Q: What does r2SCAN with HSE06 band edges give for a V_O center in pseudowollastonite-type BaGeO3 (space group C2/c) (site 8f at 0.22 0.41 0.39) (remark: further charges may be stable)?
A: The luminescence band width at room temperature for capture of an electron by the defect with charge +1 is 0.71 eV.

Task: estimate the DFT (r2SCAN) result for CsK2AuO2 (space group Pnma) (at 300 K).
Answer: median free path ℓ of the phonons that carry heat 9.3 nm, κ-weighted median phonon speed 1.3 km/s and thermal-conductivity-weighted median phonon lifetime 6.9 ps